DFT results

r2SCAN+rVV10 predicts that AgZnBSe$_3$ [Cc, No. 9] has a unit-cell volume of 485.8 Å³ and a number of atoms in the cell of 24.

r2SCAN+rVV10 gives ruthenium vanadium oxide (Ru$_2$VO$_7$) [Pnma, No. 62] a cell volume V of 451.2 Å³ and a number of formula units Z of 4.

DFT (PBE) gives barium indium arsenide (BaInAs) [P3m1, No. 156] a unit cell volume (3 atoms) of 101.7 Å³.

MACE-MPA-0 (machine-learned potential) predicts that intermetallic Mg$_6$Ag$_2$Pd [P$\bar{3}$m1, No. 164] has a volume of the unit cell of 172.4 Å³ and a number of formula units Z of 1.

DFT (r2SCAN) gives cadmium zinc telluride (Cd$_4$Zn$_3$Te$_7$) [R3m, No. 160] a unit cell volume (hexagonal axes, Z = 3) of 1358 Å³ and a volume per atom of 32.33 Å³.

r2SCAN+U predicts that K2CrO3 [Cmcm] has a volume of the conventional unit cell of 430.3 Å³ and a number of formula units Z of 4.

r2SCAN+rVV10 predicts that silver zinc gallium telluride (AgZnGaTe$_3$) [Cm, No. 8] has a volume of the conventional unit cell of 353.9 Å³, a number of formula units Z of 2 and a volume per atom of 29.49 Å³.

DFT (r2SCAN) predicts that intermetallic Hf$_5$RhGa$_2$ [I4/mcm, No. 140] has a unit cell volume of 621.1 Å³ and a number of formula units Z of 4.

DFT (PBE) gives sodium tantalum niobium oxide (Na$_2$TaNbO$_6$) [R3, No. 146] a cell volume (hexagonal axes) of 399.3 Å³, a number of formula units Z of 3 and a volume per atom of 13.31 Å³.

DFT (r2SCAN) gives scandium niobium nitride (ScNbN$_2$) [P6$_3$/mmc, No. 194] a unit cell volume of 86.40 Å³ and a number of atoms in the cell of 8.

DFT (r2SCAN) gives N6TbTi4 [Cmcm] a volume of the unit cell of 463.3 Å³, a number of atoms in the cell of 44 and a volume per atom of 10.53 Å³.

r2SCAN+rVV10 predicts that RbLi2YBr6 [R3] has a cell volume V (hexagonal axes, 30 atoms) of 879.9 Å³.